| crystal | space group | method | plasma energy [eV] | rms Fermi velocity ⟨v_F²⟩^(1/2) [×10⁵ m/s] | figure of merit ρ_0λ [×10⁻¹⁶ Ω m²] | minimum unscreened plasma frequency [eV] | highest plasma frequency ω_p in any direction [eV] | resistivity × MFP along the best axis [×10⁻¹⁶ Ω m²] |
|---|---|---|---|---|---|---|---|---|
| LaAg₂GaSn | P4/nmm | r2SCAN | 4.69 | 7.22 | 16.7 | 4.00 | 5.00 | 14.4 |
| Ba₂PtGa₃ | Pmm2 | r2SCAN | 2.65 | 4.36 | 36.3 | 0.82 | 3.60 | 19.6 |
| Cu5Au6As | Immm | r2SCAN | 4.90 | 7.06 | 15.7 | 4.31 | 5.45 | 13.1 |
| CaZrPd₆ | P4/mmm | r2SCAN | 3.95 | 5.03 | 18.0 | 3.92 | 4.00 | 17.5 |
| Ba3AgTl2 | Cmmm | r2SCAN | 3.60 | 6.06 | 23.9 | 2.79 | 4.14 | 17.3 |
| Pd₉PtSn₂ | P4/mmm | r2SCAN | 3.16 | 3.14 | 18.2 | 2.74 | 3.35 | 17.0 |
| SrNiZn | P6̄m2 | r2SCAN | 4.77 | 6.43 | 14.5 | 3.69 | 5.23 | 12.4 |
| Mg3RhPd2Ga3 | P-62m | r2SCAN | 4.99 | 6.56 | 14.1 | 4.63 | 5.16 | 13.9 |